Simulation summary

When AlP3N3Cl9 in Pmn2_1 is calculated with r2SCAN+rVV10, the conventional cell volume (64 atoms) is 1492 Å³. We ran MACE-MPA-0+D3(BJ) (machine-learned potential) on In2SeS in P3m1 and found that its unit cell volume is 229.4 Å³, its number of atoms in the cell is 8 and its volume per atom is 28.68 Å³. We ran r2SCAN+U on FrCrC2O6 in R-3 and found that its volume of the unit cell (hexagonal axes, Z = 3) is 424.5 Å³ and its volume per atom is 14.15 Å³. When C14H14Sn in P-1 is calculated with r2SCAN+rVV10, the volume of the conventional unit cell is 538.8 Å³ and the number of atoms in the cell is 58. We ran r2SCAN meta-GGA on Ag2Tl4Se3 in C2/m and found that its conventional cell volume is 499.7 Å³, its number of atoms in the cell is 18 and its volume per atom is 27.76 Å³. We ran r2SCAN+rVV10 on TiTl2O5 in Pnma and found that its volume of the conventional unit cell (32 atoms) is 407.4 Å³ and its volume per atom is 12.73 Å³. When RhCaP in P6_3/mmc is calculated with r2SCAN meta-GGA, the cell volume is 116.9 Å³ and the number of formula units Z is 2. When Ir2Sr2Ge in Immm is calculated with r2SCAN meta-GGA, the volume of the unit cell is 225.8 Å³, the number of atoms in the cell is 10 and the volume per atom is 22.58 Å³. We ran PET-OMat-S (machine-learned potential) on Heusler GaMnCo2 in Fm-3m and found that its unit cell volume is 184.3 Å³ and its number of atoms in the cell is 16. When NiRhScY in F-43m is calculated with DFT (PBEsol), the volume of the unit cell (Z = 4) is 279.1 Å³ and the volume per atom is 17.44 Å³. When Ga2Al2As3Bi in Cmm2 is calculated with PET-OMAD-S (machine-learned potential), the unit cell volume is 398.0 Å³, the number of atoms in the cell is 16 and the volume per atom is 24.87 Å³. We ran PET-OMat-S (machine-learned potential) on In3TlSb2Bi2 in Cm and found that its unit cell volume is 625.2 Å³ and its number of atoms in the cell is 16. When Al3Pt2Pr in C2/m is calculated with r2SCAN meta-GGA, the unit cell volume is 670.7 Å³ and the number of atoms in the cell is 36. When Zr3Pd2Cu in Cmmm is calculated with DFT (PBEsol), the conventional cell volume is 211.7 Å³, the number of atoms in the cell is 12 and the volume per atom is 17.64 Å³. We ran r2SCAN meta-GGA on GaCu2Ba in R-3m and found that its unit cell volume (hexagonal axes) is 269.9 Å³, its number of atoms in the cell is 12 and its volume per atom is 22.49 Å³. We ran DFT (PBEsol) on plutonium trichloride (PuCl3) in P6_3/m and found that its unit cell volume (8 atoms) is 191.1 Å³ and its volume per atom is 23.89 Å³. When magnesium germanium nitride (MgGeN2) in R3m is calculated with WC, the cell volume V (hexagonal axes, 12 atoms) is 147.3 Å³. We ran PET-MAD-S 1.6+D3(BJ) (machine-learned potential) on AsSeCl in C2/m and found that its conventional cell volume is 294.8 Å³ and its number of formula units Z is 4. We ran r2SCAN+rVV10 on CuPrRaS3 in Pnma and found that its volume of the conventional unit cell is 575.8 Å³ and its number of formula units Z is 4. We ran vdW-DF2 on Bi12SiO20 in I23 and found that its unit cell volume is 1153 Å³ and its number of formula units Z is 2. When SnCaNaK in F-43m is calculated with PET-MAD-S 1.6 (machine-learned potential), the conventional cell volume (16 atoms) is 485.0 Å³. We ran r2SCAN meta-GGA on Ga2Cu2O5 in R3m and found that its unit cell volume (hexagonal axes, 27 atoms) is 290.3 Å³. We ran mBEEF on InGaS2 in I4/mcm and found that its unit-cell volume (16 atoms) is 375.5 Å³. We ran r2SCAN meta-GGA on B2 PtSc and found that its cell volume V is 35.44 Å³, its number of formula units Z is 1 and its volume per atom is 17.72 Å³. We ran r2SCAN meta-GGA on lanthanum gadolinium oxide (LaGdO3) in Pnma and found that its volume of the unit cell is 315.4 Å³, its number of formula units Z is 4 and its volume per atom is 15.77 Å³. We ran r2SCAN meta-GGA on SnMgPb2Se4 in P2/m and found that its unit cell volume is 214.0 Å³, its number of formula units Z is 1 and its volume per atom is 26.75 Å³. We ran DFT (PBEsol) on Ga3AlPBi3 in Amm2 and found that its unit cell volume (Z = 2) is 458.5 Å³. We ran r2SCAN meta-GGA on Cd3Zr2 in I4/mmm and found that its volume of the unit cell is 213.8 Å³ and its number of formula units Z is 2. When NaAuC2O6 in Cmme is calculated with r2SCAN meta-GGA, the cell volume V (40 atoms) is 725.6 Å³. When CaV2O6 in C2/m is calculated with vdW-DF2, the unit cell volume is 269.8 Å³ and the number of atoms in the cell is 18. When NbMnLi2O4 in Imma is calculated with DFT (PBE), the unit-cell volume (Z = 4) is 323.7 Å³ and the volume per atom is 10.11 Å³. When CdDyCsTe3 in Cmcm is calculated with HSEsol, the conventional cell volume (24 atoms) is 878.2 Å³.